Calculated properties

Task: estimate the r²SCAN+rVV10 result for LiAl(SO3)2·10H2O (P1).
Answer: unit cell volume (Z = 1) 310.4 Å³

Task: estimate the GGA-PBEsol result for the W-Co-Pt-Ni compound WCo3PtNi3 (P-4m2).
Answer: unit cell volume (Z = 1) 92.28 Å³

Q: What does EAM (force field) give for the Ti-Pt-Cu-Al compound TiPtCuAl (F-43m)?
A: The unit cell volume (Z = 4) is 241.4 Å³.

Q: What does r²SCAN give for the Mg-Pd-Ag compound Mg5Pd3Ag (P63/mcm)?
A: The unit cell volume (18 atoms) is 307.4 Å³.

Q: What does GGA-PBEsol give for Sn5STe4 (R-3m)?
A: The unit cell volume (hexagonal axes) is 882.1 Å³ and the number of formula units Z is 3.

Q: What does r²SCAN give for Mg2V4CN (P-3m1)?
A: The unit cell volume (Z = 1) is 103.9 Å³.

Task: estimate the r²SCAN result for GeCSi6 (Cm).
Answer: unit cell volume 289.3 Å³ and number of atoms in the cell 16

Task: estimate the r²SCAN result for lanthanum magnesium platinum germanide (LaMg2PtGe) (I4mm).
Answer: unit cell volume (10 atoms) 218.2 Å³

Task: estimate the HISS result for fergusonite lanthanum niobate.
Answer: unit cell volume 328.5 Å³ and number of formula units Z 4

Task: estimate the r²SCAN result for In3TiAl2Sb6 (Pmm2) (remark: doubtful: the cell isn't fully relaxed).
Answer: unit cell volume 392.6 Å³ and number of formula units Z 1

Task: estimate the r²SCAN result for niobium iridium silicide (Nb6IrSi) (Pm-3).
Answer: unit cell volume (8 atoms) 134.6 Å³

Task: estimate the GGA-PBEsol result for InB2Sb3 (Imm2).
Answer: unit cell volume 268.2 Å³ and number of formula units Z 2

Task: estimate the optB88-vdW result for manganese gallium germanide (MnGaGe) (P4/nmm).
Answer: unit cell volume 91.45 Å³ and number of atoms in the cell 6

Q: What does GGA-PBEsol give for thallium sodium fluoride (TlNaF2) (R-3m)?
A: The unit cell volume (hexagonal axes) is 194.7 Å³ and the number of formula units Z is 3.

Task: estimate the HSE result for the Mo-Fe-Ir compound MoFeIr2 (P4/mmm).
Answer: unit cell volume (Z = 1) 53.19 Å³ and volume per atom 13.30 Å³

Task: estimate the r²SCAN result for the Cu-Pt-Ni-Al compound Cu2PtNiAl4 (Imma).
Answer: unit cell volume (32 atoms) 416.7 Å³

Q: What does r²SCAN give for LaPbO (P4/nmm)?
A: The unit cell volume is 145.6 Å³, the number of formula units Z is 2 and the volume per atom is 24.27 Å³.

Q: What does GGA-PBE give for K2BrCl (P4/mmm)?
A: The unit cell volume is 122.4 Å³ and the number of formula units Z is 1.

Task: estimate the r²SCAN+rVV10 result for Fe(NH3)(NH2)Cl (P1).
Answer: unit cell volume (9 atoms) 90.90 Å³ and volume per atom 10.10 Å³

Q: What does optB86b-vdW give for hafnium tantalum nitride (Hf2TaN) (Cmmm)?
A: The unit cell volume (8 atoms) is 128.6 Å³ and the volume per atom is 16.08 Å³.

Q: What does r²SCAN give for cadmium scandium sulfide (CdSc2S4) (Fd-3m)?
A: The unit cell volume is 1249 Å³ and the number of formula units Z is 8.

Q: What does DFT-LDA give for HfSiC2 (P63mc)?
A: The unit cell volume is 101.6 Å³ and the number of atoms in the cell is 8.

Q: What does GGA-PBE give for the W-Mn compound W3Mn (R-3m)?
A: The unit cell volume (hexagonal axes) is 179.6 Å³, the number of formula units Z is 3 and the volume per atom is 14.96 Å³.

Task: estimate the r²SCAN+rVV10 result for PdGe2 (Pnnm).
Answer: unit cell volume 104.3 Å³ and number of formula units Z 2